Simulation summary

At the PET-OMAD-S (machine-learned potential) level, AgBSi<sub>4</sub>N<sub>4</sub> (P-43m, #215) shows a volume per atom of 28 Å^3/atom.

At the r2SCAN level, SrRh4Sn6 (I-42m) shows a volume per atom of 22 Å^3/atom.

According to r²SCAN+SOC, the zirconium cobalt bismuth antimonide Zr<sub>2</sub>Co<sub>2</sub>BiSb (P-4m2, #115) (1 + 1 superlattice) has a volume per atom of 19 Å^3/atom.

According to GFN1-xTB (tight binding), Al3P2As (I-4m2) has a volume per atom of 21 Å^3/atom.

At the r2SCAN level, the magnesium iron rhodium arsenide Mg<sub>2</sub>FeRhAs<sub>2</sub> (Ibam, #72) shows a volume per atom of 17 Å^3/atom.

At the r²SCAN+rVV10 level, gold monosulfide (C2/m, #12) shows a volume per atom of 21 Å^3/atom.

At the r2SCAN level, the yttrium nickel hafnium nitride Y<sub>3</sub>NiHfN<sub>5</sub> (R3m, #160) shows a volume per atom of 16 Å^3/atom.

At the r²SCAN+rVV10 level, Mg2Cr2S5 (C2/m) shows a volume per atom of 18 Å^3/atom.

According to PBEsol, the Ni-In-Sn compound Ni<sub>5</sub>In<sub>2</sub>Sn (I4/mmm, #139) has a volume per atom of 14 Å^3/atom.

According to LDA, the lithium strontium phosphide LiSrP (P4/nmm, #129) has a volume per atom of 21 Å^3/atom.

At the r²SCAN+rVV10 level, the potassium neodymium erbium selenide K<sub>4</sub>NdEr<sub>3</sub>Se<sub>8</sub> (R-3m, #166) shows a volume per atom of 29 Å^3/atom.

At the r2SCAN level, LiIn<sub>2</sub>AsO<sub>6</sub> (R3, #146) shows a volume per atom of 11 Å^3/atom.

According to HSE06, the Sc-Cu-Al compound ScCu<sub>2</sub>Al<sub>3</sub> (P6/mmm, #191) has a volume per atom of 16 Å^3/atom.

At the rVV10 level, C<sub>4</sub>H<sub>6</sub>N<sub>2</sub>S<sub>2</sub>Ge (Pmmn, #59) shows a volume per atom of 13 Å^3/atom.

At the r2SCAN level, Ba<sub>5</sub>CuC<sub>2</sub>O<sub>2</sub> (Pm, #6) shows a volume per atom of 29 Å^3/atom.

At the r2SCAN level, LiSmSe2 (R-3m) shows a volume per atom of 24 Å^3/atom.